Computed values

With PET-OMat-S (machine-learned potential), we obtain for CLi (F-43m) a unit cell volume (Z = 4) of 111.8 Å³.